{"compound": "Hf4TiPt3", "space_group": "#65", "method": "PBEsol+DMFT", "Sommerfeld parameter γ [mJ/(mol K²)]": 27.232}
{"compound": "Al2BiP", "space_group": "#122", "method": "r²SCAN+rVV10", "constant-volume heat capacity at 50 K [J/(mol K)]": 24.4, "constant-volume heat capacity at 100 K [J/(mol K)]": 47.2, "constant-volume heat capacity at 200 K [J/(mol K)]": 76.4, "constant-volume heat capacity at 298 K [J/(mol K)]": 87.6, "constant-volume heat capacity at 600 K [J/(mol K)]": 96.4, "constant-volume heat capacity at 1000 K [J/(mol K)]": 98.4}
{"compound": "Au6ZnIn", "space_group": "#123", "method": "r2SCAN", "energy above the convex hull [meV atom⁻¹]": 32, "energy of cohesion [eV atom⁻¹]": 3.16, "DOS(E_F) [per eV per atom]": 0.32, "unenhanced Sommerfeld coefficient γ [mJ/(mol K²)]": 6.08, "ρ_calc [g/cm³]": 16.11, "formation energy with SOC [eV atom⁻¹]": -0.117}
{"compound": "NiRhGa2", "space_group": "P4/mmm", "method": "r2SCAN", "energy above the convex hull [meV atom⁻¹]": 47, "energy of cohesion [eV atom⁻¹]": 4.46, "DOS(E_F) [per eV per atom]": 0.48, "unenhanced Sommerfeld coefficient γ [mJ/(mol K²)]": 4.52, "ρ_calc [g/cm³]": 9.79}
{"compound": "NbPt", "space_group": "P4/mmm", "method": "r2SCAN", "entropy at 298.15 K [J/(mol K)]": 69.78}
{"compound": "HfV3B8", "space_group": "P6/mmm", "method": "PBEsol+DMFT", "Sommerfeld parameter γ [mJ/(mol K²)]": 11.23}
{"compound": "Hf3Mo2Pd", "space_group": "#123", "method": "PBEsol+DMFT", "Sommerfeld parameter γ [mJ/(mol K²)]": 13.980}
{"compound": "Li4SrCaSi2O8", "space_group": "Pbcm", "method": "r2SCAN", "vibrational entropy at 50 K [J/(mol K)]": 10, "vibrational entropy at 100 K [J/(mol K)]": 48, "vibrational entropy at 200 K [J/(mol K)]": 149, "vibrational entropy at 298 K [J/(mol K)]": 245, "vibrational entropy at 600 K [J/(mol K)]": 469, "vibrational entropy at 1000 K [J/(mol K)]": 658}
{"compound": "NbVC", "space_group": "P3m1", "method": "r2SCAN", "energy above the convex hull [meV atom⁻¹]": 74, "energy of cohesion [eV atom⁻¹]": 6.75, "DOS(E_F) [per eV per atom]": 0.32, "unenhanced Sommerfeld coefficient γ [mJ/(mol K²)]": 2.28, "ρ_calc [g/cm³]": 6.90}
{"compound": "Sc2HfTiAs4", "space_group": "P2/m", "method": "r2SCAN", "energy above the convex hull [meV atom⁻¹]": 38, "energy of cohesion [eV atom⁻¹]": 5.15, "DOS(E_F) [per eV per atom]": 0.35, "unenhanced Sommerfeld coefficient γ [mJ/(mol K²)]": 6.48, "ρ_calc [g/cm³]": 6.55, "formation energy with SOC [eV atom⁻¹]": -1.325}
{"compound": "Ba2PtSi3", "space_group": "#25", "method": "r2SCAN", "energy above the convex hull [meV atom⁻¹]": 33, "energy of cohesion [eV atom⁻¹]": 4.69, "DOS(E_F) [per eV per atom]": 0.49, "unenhanced Sommerfeld coefficient γ [mJ/(mol K²)]": 6.96, "ρ_calc [g/cm³]": 5.98, "formation energy with SOC [eV atom⁻¹]": -0.728}
{"compound": "Sc2Pd2Al", "space_group": "#15", "method": "r2SCAN", "energy above the convex hull [meV atom⁻¹]": 55, "energy of cohesion [eV atom⁻¹]": 4.81, "DOS(E_F) [per eV per atom]": 0.59, "unenhanced Sommerfeld coefficient γ [mJ/(mol K²)]": 7.00, "ρ_calc [g/cm³]": 6.02}
{"compound": "NiFe2Se4", "system": "(001) film, t ≈ 10 Å, outermost Se atoms replaced with S", "method": "PBEsol+DMFT", "Sommerfeld parameter γ [mJ/(mol K²)]": 39.228}
{"compound": "Pd12Zn3In", "space_group": "#123", "method": "r2SCAN", "energy above the convex hull [meV atom⁻¹]": 50, "energy of cohesion [eV atom⁻¹]": 3.85, "DOS(E_F) [per eV per atom]": 0.95, "unenhanced Sommerfeld coefficient γ [mJ/(mol K²)]": 35.8, "ρ_calc [g/cm³]": 11.07}
{"compound": "LaPt4Zn", "space_group": "F-43m", "method": "r2SCAN", "energy above the convex hull [meV atom⁻¹]": 81, "energy of cohesion [eV atom⁻¹]": 5.52, "DOS(E_F) [per eV per atom]": 0.35, "unenhanced Sommerfeld coefficient γ [mJ/(mol K²)]": 4.86, "ρ_calc [g/cm³]": 14.82, "formation energy with SOC [eV atom⁻¹]": -0.799}
{"compound": "Sr2Zn7In", "space_group": "#115", "method": "r2SCAN", "energy above the convex hull [meV atom⁻¹]": 43, "energy of cohesion [eV atom⁻¹]": 1.90, "DOS(E_F) [per eV per atom]": 0.44, "unenhanced Sommerfeld coefficient γ [mJ/(mol K²)]": 10.4, "ρ_calc [g/cm³]": 5.94}